DFT (PBEsol) run on orthorhombic strontium scandate (SrSc₂O₄) (Cmcm) finished: cell volume V = 345.9 Å³, number of atoms in the cell = 28, volume per atom = 12.36 Å³
r2SCAN meta-GGA run on FePdS (P21/m) finished: conventional cell volume = 85.80 Å³, number of formula units Z = 2
DFT (PBE) run on hexagonal MgLi₃ (P6₃/mmc) finished: unit cell volume (8 atoms) = 161.8 Å³
DFT (PBEsol) run on tetragonal titanium monohydride (TiH) (P4̄2m) finished: cell volume V = 75.92 Å³, number of formula units Z = 4, volume per atom = 9.490 Å³
TM run on orthorhombic CdAlCl₅ (Immm) finished: volume of the conventional unit cell (14 atoms) = 342.2 Å³
SevenNet-l3i5 (machine-learned potential) run on rhombohedral RbK₄CuSb₂ (R3̄m) finished: volume of the conventional unit cell (hexagonal axes) = 904.5 Å³, number of atoms in the cell = 24
r2SCAN+rVV10 run on C15 ThRu₂ finished: unit cell volume = 440.2 Å³, number of formula units Z = 8
DFT (PBE) run on tetragonal Co₂NiSi₆ (I4/mmm) finished: unit cell volume = 232.6 Å³, number of formula units Z = 2
r2SCAN meta-GGA run on Ba3Sr3Sn2PbGe3 (C2) finished: cell volume = 831.6 Å³, number of formula units Z = 2
r2SCAN meta-GGA run on monoclinic CsTeSe₃ (P2₁/c) finished: conventional cell volume (Z = 4) = 707.6 Å³, volume per atom = 35.38 Å³
r2SCAN+rVV10 run on hexagonal YRu₂Zn₃ (P6/mmm) finished: unit cell volume = 97.16 Å³, number of atoms in the cell = 6
r2SCAN meta-GGA run on cubic AgAl₅S₈ (F4̄3m) finished: conventional cell volume = 1037 Å³, number of atoms in the cell = 56, volume per atom = 18.51 Å³
MACE-MPA-0 (machine-learned potential) run on tetragonal TiZrO₄ (I4₁/a) finished: volume of the conventional unit cell = 269.0 Å³, number of formula units Z = 4, volume per atom = 11.21 Å³
r2SCAN meta-GGA run on Sc4RuNi2Zn (R-3m) finished: unit cell volume (hexagonal axes) = 395.8 Å³, number of formula units Z = 3
DFT-LDA run on hexagonal BaAgBi (P6̄m2) finished: volume of the conventional unit cell (3 atoms) = 94.05 Å³
DFT (PBEsol) run on Ru4PdSi5 (P4/mmm) finished: unit cell volume = 126.0 Å³, number of formula units Z = 1
r2SCAN meta-GGA run on KPrO2 (R-3m) finished: unit cell volume (hexagonal axes, Z = 3) = 211.3 Å³
revTPSS run on Mg2C3 (Pnnm) finished: volume of the conventional unit cell (Z = 2) = 126.1 Å³
optB88-vdW run on monoclinic RhSnS (P2₁/c) finished: unit-cell volume (12 atoms) = 230.5 Å³
rSCAN run on B2 NiTi (Pm-3m) finished: volume of the unit cell (2 atoms) = 26.66 Å³
DFT (PBEsol) run on PdCuSb2 (P-3m1) finished: cell volume (Z = 1) = 78.46 Å³
vdW-DF-C09 run on hexagonal LaCuIn (P6₃/mmc) finished: volume of the unit cell (Z = 2) = 137.8 Å³
r2SCAN meta-GGA run on rhombohedral Li₈PbSn₂ (R3̄m) finished: volume of the conventional unit cell (hexagonal axes) = 601.3 Å³, number of formula units Z = 3
PET-MAD-S 1.6 (machine-learned potential) run on Zn4SSePoTe (I-4) finished: unit cell volume (16 atoms) = 406.1 Å³, volume per atom = 25.38 Å³
DFT (PBEsol) run on rhombohedral InGa₄P₄As (R3m) finished: volume of the unit cell (hexagonal axes) = 649.0 Å³, number of formula units Z = 3
MACE-MPA-0 (machine-learned potential) run on orthorhombic GeHf₂O₆ (C222) finished: cell volume = 399.4 Å³, number of formula units Z = 2
DFT (PBEsol) run on orthorhombic MoNi₃ (Pmmn) finished: cell volume V = 91.38 Å³, number of atoms in the cell = 8
r2SCAN meta-GGA run on trigonal SrIn₂Ge₂ (P3̄m1) finished: volume of the conventional unit cell = 133.7 Å³, number of atoms in the cell = 5, volume per atom = 26.74 Å³
DFT-LDA run on cubic indium(II) telluride (InTe) (Fm3̄m) finished: unit-cell volume (Z = 4) = 225.0 Å³, volume per atom = 28.13 Å³
r2SCAN meta-GGA run on tetragonal ruthenium(IV) sulfide (RuS₂) (P4₂/mnm) finished: unit cell volume (6 atoms) = 104.0 Å³
DFT (PBEsol) run on trigonal K₃NaTeSO₈ (P3m1) finished: cell volume = 225.5 Å³, number of formula units Z = 1
HSE06 hybrid DFT run on rhombohedral Mn₃ZnS₂Te₂ (R3m) (remark: not the ground state) finished: cell volume (hexagonal axes, Z = 3) = 640.2 Å³